Computed values

formula & case & functional & ionisation energy of the defect's deepest level with respect to the closer band edge [eV] & depth of the donor charge transition level from the CBM [eV] & acceptor charge transition level referenced to the VBM [eV] & H⁺ interstitial formation energy at the valence band edge [eV] \\
\hline
half-Heusler ZrRhSb & hydrogen interstitial (H$_{i}$) & r²SCAN+rVV10, against HSE06's band edges & 0.59 & 0.59 & 0.96 & 0.90 \\